formula, space group, system, theory, remark, result
AgCuAl2O4, P-6m2, "O vacancy, site 2g at 0 0 0.18", r²SCAN with HSE06 band edges, further charges may be stable, "E_ZPL (electron capture, initial charge +1) 1.60 eV; reorganisation energy λ for electron capture by a centre of charge +1 0.50 eV; average phonon energy for electron capture in charge state +1 54 meV; classical barrier height Eb for radiationless electron capture at defect charge +1 0.61 eV; photoluminescence peak energy for radiative recombination of a conduction-band electron with the defect in charge state +1 1.10 eV; spectral width of the emission at T = 300 K (e⁻ capture, initial q = +1) 0.44 eV"
rhombohedral tungsten disulfide, -, S(W) defect, r²SCAN+rVV10 with HSE06 band edges, -, "E_ZPL (electron capture, initial charge 0) 0.86 eV; reorganisation energy λ for electron capture by a centre of charge 0 0.03 eV; photoluminescence peak energy for radiative recombination of a conduction-band electron with the defect in charge state 0 0.83 eV; spectral width of the emission at T = 300 K (e⁻ capture, initial q = 0) 0.09 eV"